Calculated properties

- monoclinic GaTlSe$_2$: LDA unit cell volume 1679 Å³, number of atoms in the cell 64